ordered AlSb$_{0.75}$As$_{0.25}$ in P$\bar{4}$3m, no. 215, point defect v$_{\mathrm{As}}$ by r2SCAN+rVV10 with HSE06 band edges (remark: further charges may be stable) -> zero-phonon line (ZPL) for hole capture at q = 0 0.76 eV, lattice relaxation energy for hole capture by the 0 charge state 0.38 eV, mean phonon energy ħω for hole capture at q = 0 17 meV, lower bound to the Huang-Rhys S factor for hole capture at a centre in charge state 0 21.8, classical activation barrier to radiationless hole capture at a centre of charge 0 0.09 eV, PL peak position for radiative hole capture by the 0 charge state 0.37 eV
aluminum tantalate in Pbcn, no. 60, point defect Tm$_{\mathrm{Ta}}$ by r2SCAN with HSE06 band edges (remark: further charges may be stable) -> ZPL position for electron capture by a center of charge -1 3.52 eV, lattice relaxation energy for electron capture by the -1 charge state 1.18 eV, average vibrational quantum for electron capture by a centre of charge -1 67 meV, lower limit of the Huang-Rhys parameter for electron capture at q = -1 17.7, classical ΔE$_{b}$ for nonradiative electron capture at charge -1 1.15 eV, emission maximum assuming radiative electron capture by a center of charge -1 2.34 eV
8H-silicon carbide, point defect v$_{\mathrm{C}}$, site 2b at 1/3 2/3 0.22 by HSE06 hybrid DFT -> zero-phonon line (ZPL) for hole capture at q = +1 1.68 eV, lattice relaxation energy for hole capture by the +1 charge state 0.63 eV, mean phonon energy ħω for hole capture at q = +1 66 meV, lower bound to the Huang-Rhys S factor for hole capture at a centre in charge state +1 9.5, classical activation barrier to radiationless hole capture at a centre of charge +1 0.44 eV, PL peak position for radiative hole capture by the +1 charge state 1.05 eV
M-LiTa$_{3}$O$_{8}$, point defect O$_{\mathrm{i}}$ by HSE06 hybrid DFT -> ZPL position for electron capture by a center of charge +1 3.10 eV, lattice relaxation energy for electron capture by the +1 charge state 1.56 eV, emission maximum assuming radiative electron capture by a center of charge +1 1.54 eV, emission FWHM at room temperature for electron capture in charge state +1 0.89 eV
β-PbO in Pbcm, N on O's site by r2SCAN+rVV10 with HSE06 band edges -> ZPL position for electron capture by a center of charge 0 1.82 eV, lattice relaxation energy for electron capture by the 0 charge state 0.43 eV, average vibrational quantum for electron capture by a centre of charge 0 35 meV, emission maximum assuming radiative electron capture by a center of charge 0 1.40 eV
In$_{2}$GaF$_{5}$ in C2/c, no. 15, point defect Zn$_{\mathrm{Ga}}$ by r2SCAN+rVV10 with HSE06 band edges (remark: further charges may be stable) -> ZPL position for electron capture by a center of charge 0 1.87 eV, lattice relaxation energy for electron capture by the 0 charge state 1.14 eV, average vibrational quantum for electron capture by a centre of charge 0 32 meV, lower limit of the Huang-Rhys parameter for electron capture at q = 0 35.1, classical ΔE$_{b}$ for nonradiative electron capture at charge 0 0.12 eV, emission maximum assuming radiative electron capture by a center of charge 0 0.74 eV
3R-WS2 in R3m, S vacancy, site 3a at 0 0 0.42 by r2SCAN+rVV10 with HSE06 band edges -> zero-phonon line (ZPL) for hole capture at q = -1 1.06 eV, lattice relaxation energy for hole capture by the -1 charge state 0.10 eV, mean phonon energy ħω for hole capture at q = -1 21 meV, lower bound to the Huang-Rhys S factor for hole capture at a centre in charge state -1 4.5, classical activation barrier to radiationless hole capture at a centre of charge -1 2.45 eV, PL peak position for radiative hole capture by the -1 charge state 0.96 eV
ordered In$_{0.5}$Al$_{0.5}$N in Pna2$_{1}$, no. 33, point defect N$_{\mathrm{In}}$ by r2SCAN with HSE06 band edges -> zero-phonon line (ZPL) for hole capture at q = +1 1.40 eV, lattice relaxation energy for hole capture by the +1 charge state 0.59 eV, mean phonon energy ħω for hole capture at q = +1 63 meV, lower bound to the Huang-Rhys S factor for hole capture at a centre in charge state +1 9.4, classical activation barrier to radiationless hole capture at a centre of charge +1 0.28 eV, PL peak position for radiative hole capture by the +1 charge state 0.81 eV